- PtVO4 [#109]: r2SCAN+U+rVV10 net magnetic moment 0.00 μB/formula unit
- ThV2O6 [#65]: DFT-r2SCAN (remark: the magnetic order is undecided) net magnetic moment 2.00 μB/formula unit
- RuCoSi [#129]: r2SCAN-L (remark: other calculations of this phase find no net moment) net magnetic moment 1.17 μB/formula unit
- WNiPt [#44]: DFT-r2SCAN net magnetic moment 0.00 μB/formula unit
- FeRh5Ga4 [R-3m]: DFT-r2SCAN net magnetic moment 0.00 μB/formula unit
- zircon-type gadolinium orthovanadate: revPBE+D3 (remark: in its own antiferromagnetic order) net magnetic moment 0.00 μB/formula unit
- AlCoNiCu [#47]: DFT-PBEsol (remark: another spin order may be lower) net magnetic moment 0.73 μB/formula unit
- NaTl [P4/mmm]: DFT-r2SCAN net magnetic moment 0.00 μB/formula unit
- Hg2Cd [#139]: r2SCAN+rVV10 net magnetic moment 0.00 μB/formula unit
- Mg4CoCu3 [#123]: DFT-PBEsol (remark: another spin order may be lower) net magnetic moment 0.89 μB/formula unit
- Sc3CoIn2 [#123]: WC net magnetic moment 0.38 μB/formula unit
- LiZnAlAs2 [#115]: DFT-HSE06 net magnetic moment 0.00 μB/formula unit
- La4NiZr2N7 [#71]: DFT-r2SCAN net magnetic moment 1.00 μB/formula unit
- LiSr4Tl12 [#229]: DFT-r2SCAN net magnetic moment 0.00 μB/formula unit
- Rb5OI2Br [P4mm]: r2SCAN+rVV10 net magnetic moment 0.00 μB/formula unit
- Ga3IrTeS2 [#8]: r2SCAN+rVV10 net magnetic moment 0.00 μB/formula unit
- MnPdCo3Ni3 [#38]: DFT-PBEsol (remark: another spin order may be lower) net magnetic moment 10.17 μB/formula unit
- Ta15C13 [#71]: DFT-r2SCAN net magnetic moment 0.00 μB/formula unit
- cadmium metatantalate [#146]: r2SCANh net magnetic moment 0.00 μB/formula unit
- Ba2AuP [#227]: DFT-r2SCAN net magnetic moment 0.00 μB/formula unit
- MgTiAl2 [#123]: DFT-PBEsol net magnetic moment 0.00 μB/formula unit
- Hg3Zn2TeSe4 [#44]: r2SCAN+rVV10 net magnetic moment 0.00 μB/formula unit
- scheelite-type lanthanum orthoarsenate: DFT-PBE net magnetic moment 0.00 μB/formula unit
- NbTc [#221]: DFT-r2SCAN net magnetic moment 0.00 μB/formula unit
- Sc3MgB8 [P6/mmm]: DFT-r2SCAN net magnetic moment 0.00 μB/formula unit
- rutile-type calcium dibromide: DFT-HSE06 net magnetic moment 0.00 μB/formula unit
- V3MnGa2C2 [#156]: optPBE-vdW net magnetic moment 2.56 μB/formula unit
- Ti2CoGa3 [P4/mmm]: SOGGA net magnetic moment 0.45 μB/formula unit
- C15 CaPt2 [#227]: DFT-r2SCAN net magnetic moment 0.00 μB/formula unit
- CsLiMn2As2 [#129]: r2SCAN+rVV10 net magnetic moment 0.00 μB/formula unit
- Ba17GaCr12S36 [#1]: DFT-HSE06 (remark: the magnetic order is undecided) net magnetic moment 5.00 μB/formula unit
- BaNbO2N [#99]: r2SCAN+rVV10 net magnetic moment 0.00 μB/formula unit